crystal  symmetry  system  functional  remark  result
NiTi₂O₂(PO₄)₂  P2₁/c, no. 14  -  r2SCAN+U shifted to the HSE06 gap  -  direct-transition absorption onset at α = 1 × 10⁴ cm⁻¹ 4.78 eV; calculated optical absorption onset relative to E_g 0.12 eV; direct-transition absorption onset at α = 10 × 10⁴ cm⁻¹ 5.05 eV; direct-transition absorption coefficient α(589 nm) 0.00 per μm; photovoltaic efficiency limit of a 0.5 μm film from direct optical transitions 0.0 %
Hf₃Ti₇Ga₃Sb₃  P6̄2m, no. 189  -  r2SCAN  -  modulus of rigidity 65 GPa; elastic modulus 167 GPa
ordered In₀.₇₅Al₀.₂₅As  P3m1, no. 156  -0.75% biaxial strain in the (0001) plane  MGGAC  -  calculated electronic band gap 1.49 eV
Ru4PtGa5  P4/mmm  -  r2SCAN  -  atomic volume 13.7 Å³ per atom
Cs₄KPu₃Cl₁₂  Im3̄m, no. 229  -  r2SCAN+rVV10  -  calculated electronic band gap 0.00 eV
Sr2Cu5Al5  Amm2  -  r2SCAN  -  reflectivity at 450 nm 57 %; reflectivity at 550 nm 61 %; reflectivity at 633 nm 58 %; reflectivity at 650 nm 58 %
Ag2Zn5Ga5  C2/m  -  r2SCAN  -  formation energy from the elements 0.10 eV atom⁻¹
Lu₃ScS₈  P1, no. 1  -  HSE06  -  electron effective mass 0.43 m₀
CsLuS₂  R3̄m, no. 166  at 600 K  r2SCAN+rVV10  -  κ_L,a 2.1 W m⁻¹ K⁻¹; LTC along the b-axis 2.1 W m⁻¹ K⁻¹; LTC along the c-axis 1.4 W m⁻¹ K⁻¹
amorphous (Hf₀.₅₇Ti₀.₄₃)O₂  -  -  r2SCAN+rVV10  a learned potential made the glass  mass per unit volume 7.205 g/cm³; Young's modulus E 129.932 GPa; mean coordination of the cations 6.080; average bond length 2.042 angstrom; formation energy per atom (E_form) -3.538 eV atom⁻¹
Cu₃AuSn₆  R3̄m, no. 166  -2% uniaxial strain along [0001]  vdW-DF2  -  calculated electronic band gap 0.00 eV
CsNaTe  P4/nmm  -  r2SCAN+rVV10 and r2SCAN  -  Fröhlich polaron constant α of conduction electrons 1.80; electron polaron binding energy 27 meV; electron polaron mass 0.34 m₀; hole Fröhlich coupling constant 4.03; stabilisation energy of the hole polaron 63 meV; h⁺ polaron eff. mass 3.8 m₀
Ag5AuGa2  Immm  -  r2SCAN  -  average Bader volume per Ag atom 17.1 Å^3; average Bader volume per Au atom 21.1 Å^3; average Bader volume per Ga atom 14.8 Å^3
ZnGa2S4  P-42m  -  r2SCAN  -  single-axis rms displacement u_rms (Zn, 298 K) 0.105 angstrom; single-axis rms displacement u_rms (Ga, 298 K) 0.095 angstrom; single-axis rms displacement u_rms (S, 298 K) 0.096 angstrom
Bi₀.₇₃₃Sb₁.₂₆₇Te₃  R3̄m, no. 166  chemically disordered alloy  HSE06  -  band gap from the valence band maximum to the conduction band edge near k = (0, 0.07, 1.04) 0.72 eV; energy gap to the conduction band edge at the zone-boundary point k = (0.5, 0, 0.5) 0.83 eV; band gap from the valence band maximum to the conduction band edge near k = (0.07, 0.07, 0) 0.83 eV; band gap from the valence band maximum to the conduction band edge near k = (0.23, 0, 0.8) 0.93 eV
Fe2Al4O9  P-3c1  -  r2SCAN+U  -  largest atom-resolved magnetic moment 3.97 Bohr magnetons; net magnetization 0.00 T; FM stabilisation energy against the most favourable competing order -7.5 meV per magnetic atom
Ru₉Zn₇Sb₈  Fm3̄m, no. 225  dilute Al dopant  r2SCAN  it replaces Zn; with a chemical potential of -0.28 eV for the replaced atom  heat of solution ΔH_sol from the pure element -1.22 eV
CdSiAsP  Cc, no. 9  Al dopant on a Si site, in the growth that favours it most  r2SCAN with HSE06 band edges  -  formation energy E_f of the defect with charge 0 for a Fermi level at the top of the valence band 1.04 eV; formation energy E_f of the defect with charge -1 for a Fermi level at the top of the valence band 1.06 eV
Rb₃La₂InO₆  C2/m, no. 12  -  r2SCAN shifted to the HSE06 gap  -  long-wavelength index of refraction 1.87; clamped-ion dielectric permittivity ε(∞) 3.51; n(589 nm) 1.91; birefringence Δn at long wavelengths 0.080; refractive-index anisotropy at 589 nm 0.088; Abbe coefficient 33
CrVS₃  R3̄, no. 148  -  r2SCAN  -  V_zz at the Cr nucleus 0.48 ×10²¹ V/m²; asymmetry parameter η of the Cr EFG tensor 0.62; Cr NQCC (absolute value) 1.73 MHz; highest pure quadrupole resonance frequency of chromium 0.918 MHz; V_zz at the V nucleus 3.91 ×10²¹ V/m²; asymmetry parameter η of the V EFG tensor 0.99
Mg₂ZnAs₂  Ibam, no. 72  -  r2SCAN  -  effective hole mass along the crystallographic c axis 0.24 m₀; hole mass along the b-axis 0.26 m₀; hole effective mass along a 0.79 m₀
BiInSe3  R3m  -  r2SCAN+rVV10 and r2SCAN  -  hole Fröhlich coupling constant 1.29; stabilisation energy of the hole polaron 25 meV; average LO phonon energy 19 meV
SrGdCuTe₃  Cmcm, no. 63  -  r2SCAN+rVV10  -  convex hull distance ΔE_hull 0.0 meV atom⁻¹; E_coh per atom 4.38 eV atom⁻¹; crystal density 6.43 g/cm³; formation energy with SOC -1.395 eV atom⁻¹
ordered In₀.₈Al₀.₂As  I4̄m2, no. 119  -  GAM  -  formation energy from the elements -0.05 eV atom⁻¹
Al₀.₉Sn₀.₁O₀.₉₄N₀.₄ on top of gallium nitride  -  -  dielectric-dependent PBE0  a learned potential made the glass  calculated insulator band gap 4.395 eV
Ca₅V₃O₁₃  P6₃/m, no. 176  neutral Ca vacancy defect, site 4f at 1/3 2/3 0.0, Ca-rich  r2SCAN  -  ΔE_f without atomic relaxation 12.11 eV; change in net magnetic moment 0.0 Bohr magnetons
Ba₂RhAg₂  C2/m, no. 12  -  r2SCAN  -  elastic constant C11 40.8 GPa; elastic constant C12 23.3 GPa; elastic constant C13 25.4 GPa; elastic constant C22 53.5 GPa; elastic constant C23 25.7 GPa; elastic constant C33 53.6 GPa
Li3SbO4  P2/c  at 300 K  r2SCAN  -  heat-carrier mean free path (median) 36 nm; median group speed of heat-conducting phonon modes 4.0 km s⁻¹; median phonon scattering time for heat-carrying modes 8.1 ps
CsLiLaCl₅  C2/c, no. 15  -  r2SCAN+rVV10 shifted to the HSE06 gap  -  RI at 589 nm (16° from the c axis) 1.63; refractive index at 589 nm for light polarized at 36° to a 1.65; refractive index n_b at 589 nm 1.66
MgBeS₂  I4̄2d, no. 122  Be vacancy defect  r2SCAN with HSE06 band edges  further charges may be stable  zero-phonon line energy E_ZPL for capture of an electron by the defect with charge -1 1.96 eV; E_rel (e⁻ capture at q = -1) 0.51 eV; average phonon energy for electron capture in charge state -1 46 meV; lower bound on the electron–phonon coupling strength (Huang–Rhys S) for electron capture at defect charge -1 11.1; classical barrier for nonradiative electron capture in the -1 charge state 1.02 eV; E_em (radiative e⁻ capture, initial charge -1) 1.45 eV
Lu₂CoGe₂  C2/m, no. 12  -  r2SCAN  -  density of states at the Fermi energy 0.47 per eV per atom
Mg2V3S5  P-3m1  -  r2SCAN  -  atomic volume 16.6 Å³ per atom